DFT results

| formula | symmetry | theory | result |
|---|---|---|---|
| In3Ga2AlP6 (indium gallium aluminum phosphide) | P-4m2 | PET-OMat-S (machine-learned potential) | cell volume 282.1 Å³; number of formula units Z 1 |
| Co2Cu3Ni3 intermetallic | Pm | DFT (r2SCAN) | cell volume 87.60 Å³; number of formula units Z 1 |
| MnPtCoAl intermetallic | F-43m | DFT-PBEsol | cell volume 206.6 Å³; number of formula units Z 4 |
| YAgTe2 | P212121 | DFT (r2SCAN) | cell volume (Z = 4) 480.8 Å³ |
| Cu2Al3 intermetallic | I4/mmm | DFT-PBEsol | cell volume (10 atoms) 137.6 Å³; volume per atom 13.76 Å³ |
| U2Mo2C3 | C2/m | DFT (r2SCAN) | cell volume (14 atoms) 201.5 Å³ |
| Ag2InAsSe4 | I-4 | DFT-PBEsol | cell volume (Z = 2) 435.6 Å³; volume per atom 27.23 Å³ |
| HfTiSi4C6 | Cm | hybrid DFT (HSE06) | cell volume (24 atoms) 278.3 Å³; volume per atom 11.60 Å³ |
| K4Cu3PdF12 (potassium copper palladium fluoride) | Im-3m | DFT (r2SCAN) | cell volume 539.6 Å³; number of formula units Z 2 |
| KNa2Sb (potassium sodium antimonide) | Fm-3m | r²SCAN+rVV10 | cell volume (16 atoms) 451.0 Å³ |
| ZnPbSSe | R3m | DFT (LDA) | cell volume (hexagonal axes) 253.5 Å³; number of formula units Z 3 |
| KCa23BiZr3O32 | Amm2 | r²SCAN0 | cell volume 1747 Å³; number of formula units Z 2; volume per atom 14.56 Å³ |
| ZrTi3Se8 | R-3m | r²SCAN+rVV10 | cell volume (hexagonal axes) 850.7 Å³; number of atoms in the cell 36 |
| Hg5MgSe5Te | Pmm2 | PET-OMAD-S (machine-learned potential) | cell volume (Z = 1) 352.8 Å³ |
| MgTi2Mo intermetallic | P4/mmm | N12 | cell volume (4 atoms) 69.16 Å³; volume per atom 17.29 Å³ |
| Na2PdH4 (sodium palladium hydride) | I4/mmm | DFT (r2SCAN) | cell volume 181.1 Å³; number of formula units Z 2 |
| Ba7CaZr8O24 | Pm-3m | DFT-PBE | cell volume 600.9 Å³; number of formula units Z 1 |
| La3YSc2O6 | C2/m | MACE-MPA-0 (machine-learned potential) | cell volume (Z = 2) 486.5 Å³; volume per atom 20.27 Å³ |
| CdHgBeTe3 (cadmium mercury beryllium telluride) | P3m1 | DFT-PBE | cell volume 189.5 Å³; number of atoms in the cell 6 |
| Zn4AlGaO7 (zinc aluminum gallium oxide) | P6_3/mmc | SevenNet-0 (machine-learned potential) | cell volume 296.7 Å³; number of formula units Z 2 |
| HfTaAg intermetallic | P4/nmm | hybrid DFT (HSE06) | cell volume 114.3 Å³; number of formula units Z 2 |
| Cs2GeBrCl4I | I4mm | PET-OMat-S (machine-learned potential) | cell volume 652.5 Å³; number of atoms in the cell 18 |
| ScPt2Si2 (scandium platinum silicide) | I4/mmm | hybrid DFT (HSE06) | cell volume (Z = 2) 159.5 Å³ |
| Sc4ZrRh5 | P4/mmm | DFT-PBEsol | cell volume (10 atoms) 164.0 Å³ |